Calculated properties

* rhombohedral IrTa8 (R-3, rhombohedral), spin-orbit: if heavy: the bands' velocities (r²SCAN, with PBEsol's spin-orbit correction) Drude plasma energy at the r2SCAN level, with any correction for the spin-orbit interaction 4.87 eV